Calculated properties

We ran r²SCAN on HfPt2Zn [Pmmn, orthorhombic] and found that its K_0 is 199 GPa.
When a Cl_S center in AsS2Sb2 [C2/m, monoclinic] (4i site at (0.2, 0, 0.74), under the growth conditions most favorable for the defect) is calculated with r2SCAN+rVV10 with HSE06 band edges (remark: further charges may be stable), the formation energy ΔE_f with the Fermi level at the center of the bandgap is 0.39 eV.